Simulation summary

formula & symmetry & system & functional & remark & harmonic average of the effective mass of holes over crystal directions [m_0] \\
\hline
tetragonal AlInCaSe$_4$ & I$\bar{4}$ & ε$_{biax}$ = -1% in the (100) plane & DFT (PBEsol) & doubtful & 0.577 \\
monoclinic BiSc$_2$SbTe$_6$ & Pm & - & r2SCAN+rVV10 & - & 0.591 \\
cubic La$_4$AsN$_3$ & Pm$\bar{3}$m & - & r2SCAN meta-GGA & doubtful: the gap is so narrow that the bands may be inverted & 0.148 \\
cubic NaRbO & F$\bar{4}$3m & - & vdW-DF-cx & doubtful & 3.089 \\
cubic Mg$_6$GeO$_8$ & Fm$\bar{3}$m & ε$_{biax}$ = +0.8% in the (001) plane & r2SCAN+rVV10 & doubtful & 1.246 \\
trigonal Al$_2$LuYO$_6$ & P$\bar{3}$m1 & - & DFT (PBEsol) & - & 1.219 \\
C6H16I2N2Pd & C2/c & - & r2SCAN+rVV10 & - & 2.390 \\
trigonal ZnMgO$_2$ & P3m1 & +3% strain applied along the [11$\bar{2}$0] axis & r2SCAN meta-GGA & doubtful & 0.873 \\